DFT results

crystal  space group  method  Fermi-level density of states [per eV per atom]
BaFe₃As₃  No. 11  DFT (r2SCAN)  0.25